Simulation summary

- SmCo4B4 (space group P42/n): r²SCAN (remark: 4f moments left out; the magnetic order is undecided) total magnetic moment 0.00 μB per formula unit